First-principles data

Hf3Zr5N8 (space group No. 187); DFT-r2SCAN; conventional cell volume: 190.2 Å³; number of formula units Z: 1
VPdNi (space group No. 187); vdW-DF; conventional cell volume (Z = 1): 41.15 Å³
Hf2Ta4W7 (space group No. 166); BEEF-vdW; conventional cell volume (hexagonal axes, Z = 3): 708.2 Å³; volume per atom: 18.16 Å³
Cu24FeSn4W3S32 (space group No. 121); DFT-r2SCAN; conventional cell volume (128 atoms): 2388 Å³
Cs2MoBr2Cl4 (space group No. 139); r2SCAN+U+rVV10; conventional cell volume (18 atoms): 560.5 Å³
NbSnS4 (space group No. 10); r2SCAN+D3(BJ)-ATM; conventional cell volume: 132.3 Å³; number of formula units Z: 1; volume per atom: 22.04 Å³
Ir5Ni (space group No. 123); DFT-HSE06; conventional cell volume: 80.49 Å³; number of formula units Z: 1
Mg3Zn5S5Te3 (space group No. 156); DFT-r2SCAN; conventional cell volume (16 atoms): 386.4 Å³